Calculations on Na$_{3}$Ir(NO$_{2}$)$_{6}$ (R$\bar{3}$m) with HSE yield a calculated band gap of 4.42 eV. With HSE, we obtain for K2HgPbO4 (P2/m) a minimum optical phonon frequency ω$_{min}$ at the Γ point (imaginary modes negative) of 47.66 cm⁻¹. With r2SCAN+rVV10, we obtain for C$_{4}$H$_{8}$Cl$_{2}$O$_{2}$Sn (P2$_{1}$/c) a conduction-band density-of-states effective mass of 1.9 m0, a CB effective density of states at 300 K of 6.6e+19 cm^-3, a ΔE to next CB of 0.00 eV, a hole effective mass m$_{h}$* of 5.1 m0, an effective hole mass for density of states calculations of 6.4 m0 and a VB effective density of states at 300 K of 4.1e+20 cm^-3. With r²SCAN, we obtain for Ir$_{6}$Sn$_{5}$B$_{2}$ (P$\bar{6}$2m) an axial thermal expansivity (1/a)(da/dT) at 300 K of 11.2 ×10⁻⁶ K⁻¹, a thermal expansion coefficient along the b axis at 300 K of 11.2 ×10⁻⁶ K⁻¹ and a linear thermal expansion coefficient along the c axis at 300 K of 3.8 ×10⁻⁶ K⁻¹. With GGA-PBEsol, we obtain for Y$_{3}$FeZn$_{2}$ (P4/mmm) an atomic volume of 20.7 Å^3/atom. With HSE, we obtain for C$_\text{O}$ in non-crystalline Al$_{40}$O$_{60}$ (mean over sites) (remark: this method missed its lab check; a learned potential made the glass; only 3 of 6 sites gave a value) a vertical transition level (0 → -1) relative to the valence band maximum of 4.12 eV and a vertical trap depth below the conduction band edge for q = 0 → -1 of 1.30 eV. With r²SCAN, we obtain for Mg$_{4}$RhPt$_{2}$ (R$\bar{3}$m) a first-neighbor distance r(Mg–Pt) of 2.65 Å and a first-neighbor distance r(Mg–Rh) of 2.69 Å. With r²SCAN, we obtain for Sr(BH$_{4}$)$_{2}$ (Pbcn) a wavenumber of the most intense infrared band of 2391 cm⁻¹, an intensity of the strongest infrared line of 649 km/mol, a summed IR intensity ΣI_IR of 3565 km/mol and a highest LO frequency of the IR-active modes of 2450 cm⁻¹. With r²SCAN, we obtain for Ga$_{5}$As$_{2}$PS$_{3}$ (Pmm2) an electric field gradient V$_{zz}$ at As of -1.99 ×10²¹ V/m², an electric field gradient asymmetry η at the arsenic nucleus of 0.76, a magnitude of C$_{Q}$(As) of 14.9 MHz, a highest zero-field quadrupole resonance frequency of the As nuclei of 8.16 MHz, an electric field gradient V$_{zz}$ at P of 0.40 ×10²¹ V/m² and an electric field gradient asymmetry η at the phosphorus nucleus of 0.23. With r²SCAN, we obtain for CaScS$_{2}$F (P4/nmm) (at 300 K) an ω at 50% κ$_{ph}$ accumulation of 96 cm⁻¹ and an ω at 90% κ$_{ph}$ accumulation of 227 cm⁻¹. Calculations on Zr$_{2}$Ti$_{4}$GeAs$_{2}$ (Amm2) with r²SCAN yield an atomic volume of 17.7 Å^3/atom. With r²SCAN, we obtain for Nb$_{2}$Mo$_{8}$Ga (C2/m) a L* of 83, an a* (CIELAB colour) of 1, a b* of 3 and a CIE 1976 a,b chroma of 3. With r2SCAN+rVV10, we obtain for KLi$_{2}$Tl$_{3}$I$_{6}$ (C2/m) an electric field gradient V$_{zz}$ at K of 0.93 ×10²¹ V/m², an electric field gradient asymmetry η at the potassium nucleus of 0.80, a magnitude of C$_{Q}$(K) of 1.36 MHz, a highest zero-field quadrupole resonance frequency of the K nuclei of 0.750 MHz, an electric field gradient V$_{zz}$ at Li of -0.057 ×10²¹ V/m² and an electric field gradient asymmetry η at the lithium nucleus of 0.26. With r2SCAN+U, we obtain for Mg30MnFeO32 (P4/mmm) a saturation magnetization of 0.019 T. Calculations on Cu$_{2}$HfTeSe$_{2}$ (C2/m) with r²SCAN yield an electric field gradient V$_{zz}$ at Hf of -14.0 ×10²¹ V/m², an electric field gradient asymmetry η at the hafnium nucleus of 0.03, a magnitude of C$_{Q}$(Hf) of 1137 MHz, a highest zero-field quadrupole resonance frequency of the Hf nuclei of 244 MHz, an electric field gradient V$_{zz}$ at Te of 14.9 ×10²¹ V/m² and an electric field gradient asymmetry η at the tellurium nucleus of 0.54. With r²SCAN, we obtain for Cs$_{3}$YF$_{6}$ (I4/mmm) an electric field gradient V$_{zz}$ at Y of 5.81 ×10²¹ V/m² and an electric field gradient asymmetry η at the yttrium nucleus of 0.00. With r²SCAN, we obtain for ZnCr$_{5}$S$_{6}$ (P$\bar{3}$1m) a density ρ of 4.44 g/cm^3, a decomposition energy ΔE$_{d}$ (compound minus competing phases) of 107 meV atom⁻¹, an atomisation energy per atom of 3.86 eV/atom and a density of states at the Fermi level of 0.38 per eV per atom. With HSE, we obtain for Pt$_{2}$Sn$_{2}$TeS (P2$_{1}$) a calculated E$_{g}$^dir of 0.65 eV. With vdW-DF2, we obtain for Mg$_{3}$Al$_{2}$Si$_{3}$O$_{12}$ (Ia$\bar{3}$d) an elastic stiffness c33 of 254 GPa, an elastic stiffness c44 of 72.9 GPa and an elastic stiffness c66 of 72.9 GPa. Measurements on it find a C44 of 90 GPa (pyrope, garnet, single crystal, 298 K). With HSE, we obtain for Y2SiTe (I41/amd) a calculated band gap of 0.00 eV. Calculations on the Mössbauer hyperfine parameters of 151Eu in EuRuGe (P4/nmm) with r²SCAN yield an isomeric shift of Eu referred to EuF$_{3}$ of -6.6 mm/s, a Eu quadrupole coupling constant of -6.24 mm/s, an electric field gradient V$_{zz}$ at Eu of -4.97 ×10²¹ V/m² and an electric field gradient asymmetry η at the europium nucleus of 0.00. Calculations on YNaSTe (Cmmm) with MACE-MPA-0 (machine-learned potential) yield an atomic volume of 26.7 Å^3/atom. Calculations on Sr$_{3}$Au$_{4}$Zn$_{2}$ (C2/m) with r²SCAN yield an elastic constant C$_{46}$ of -2.2 GPa. Calculations on Hf$_{2}$Zr$_{2}$CrN$_{5}$ (Immm) (no spin) with HSE yield a calculated band gap of 0.00 eV.